Compound; Space group; Theory; Volume [Å³/atom]
Ca4Ag5Zn2; P2/m, no. 10; r2SCAN; 23.5
MgAg14Al; Amm2, no. 38; r2SCAN; 17.2